crystal, space group, method, calculated least direct gap [eV]
CdAl2SeS3, "P1, triclinic", HSE, 3.68